Calculated properties

r²SCAN run on MgCdAs4 in Pc finished: density = 4.44 g/cm³, energy above the convex hull of competing phases = 41 meV atom⁻¹, E_coh per atom = 2.64 eV per atom
r²SCAN run on CrPd12Al3 in P4/mmm finished: ΔEf = -0.49 eV per atom
r²SCAN+rVV10 run on Fr2BeSe2 in C2/m finished: n(Se 4p) per atom summed over filled states = 4.9, DOS-weighted average of E − E_VBM over occupied Se 4p states = -1.26 eV
r²SCAN+SOC run on Cu3NbTe3Se in R3m, holes (remark: The undoped crystal's own electrons and holes change the coefficient by 10 μV/K or more up to 10¹⁸ per cm³ at 900 K, and the second set's often at heavier doping and lower temperature too. Those values hang on the gap, and on giving electrons and holes the same relaxation time. r2SCAN usually makes a gap too narrow. HSE06 gives these bands a gap of 1.40 eV) finished: maximum PF/τ at room temperature with a Seebeck coefficient of at least 100 μV/K in magnitude = 2.5 ×10¹⁰ W/(m K² s), maximum PF/τ at 600 K with a Seebeck coefficient of at least 100 μV/K in magnitude = 19 ×10¹⁰ W/(m K² s)
r²SCAN run on Ba8CuZnGa2N8 in Pmmm finished: electric field gradient Vzz at the Ga site = -24.25 10²¹ V/m², asymmetry parameter of the electric field gradient at the gallium site = 0.23, ν_NQR(⁶⁹Ga) = 50.56 MHz, CQ(⁶⁹Ga) = 100.26 MHz
r²SCAN+rVV10 run on Rb4OBr2 in I4/mmm (remark: without LO-TO splitting) finished: ω_max(Γ) = 251 1/cm
r²SCAN+rVV10 run on BaAg2BiSb in P4/nmm finished: intraband plasma frequency = 4.18 eV, √⟨v_F²⟩ = 8.43 ×10⁵ m/s, ρλ = 25.4 ×10⁻¹⁶ Ω m², lowest free-carrier plasma energy = 1.34 eV, maximum plasma frequency = 5.03 eV, ρλ along the most favorable axis = 17.8 ×10⁻¹⁶ Ω m²
r²SCAN run on BiPtScO6 in P42nm, at 600 K finished: lattice thermal conductivity along the a axis within a single 100 nm grain = 4.3 W/m·K, lattice thermal conductivity κL of an individual 100 nm crystallite along the b axis = 4.3 W/m·K, intragranular κ_lat along the c axis (grain size 100 nm) = 4.0 W/m·K
r²SCAN+rVV10 run on Y2Bi12O14(TeO3)4TeSe2 in Fmm2 finished: average volume per atom = 17.0 A^3/atom
GGA-PBEsol run on Heusler Co2MnGa in Fm-3m, +2% biaxial strain in the (111) plane, other dimensions held finished: lowest ω_opt(Γ) (< 0 if imaginary) = 209.2 1/cm
r²SCAN run on Mn2GeS4 in Pnma, at 600 K finished: Λ_median of heat-carrying phonons = 17 nm, median speed of heat-carrying phonons = 2.7 km s⁻¹, thermal-conductivity-weighted median phonon lifetime = 5.2 ps
LDA run on Cu3Ni in Fm-3m, on the lattice of Cu3Al finished: density of states within about 0.2 eV of the Fermi energy = 0.428 states/eV per atom, mean Fermi velocity ⟨vF⟩ = 5.711 10⁵ m/s, highest spin moment of any atom = 0.000 μ_B
r²SCAN run on In4GeS4 in Pa-3, (110) slab, half a plane of In2Ge2S2 termination above In finished: Δz of surface S (positive away from the slab center) = 0.29 Å, Δz of surface In (positive away from the slab center) = -1.48 Å, Δz of surface Ge (positive away from the slab center) = -0.62 Å
AM05 run on chalcopyrite silver aluminium telluride, Ge-on-Te substitution, 1 in 16 (remark: doubtful: it includes the strain energy of another functional's geometry) finished: substitution energy = 1.99 eV
r²SCAN+rVV10 run on Ga2Se2S in I41md finished: me* = 0.43 m_0
AMSET without the carriers' screening of phonons (r²SCAN's bands fitted to HSE06's, with spin-orbit coupling) run on Ca4As2S in I-42d finished: polar optical phonon (POP) fraction of intrinsic hole scattering at room temperature = 99 %, AMSET p-type PF_best/PF_worst at room temperature and the optimal doping for the best axis = 1.0, peak thermoelectric power factor (PF) for holes along the most favorable axis calculated with AMSET at room temperature = 2.7 μW/(cm K²), σ (p = 10¹⁹ cm⁻³, 300 K, AMSET) = 42 S/cm, μh (p = 10¹⁹ cm⁻³, 300 K, AMSET) = 26 cm²/(V s)